Computed values

Crystal  Symmetry  Functional  Remark  Activation barrier Ea for dissociating gaseous H₂ on the surface, calculated with the RPBE functional [eV]  RPBE transition-state energy for H₂ dissociation [eV]
Ba₂CuZn(0001) slab  P6₃/mmc  RPBE  on (0001), next to Ba  0.385  0.38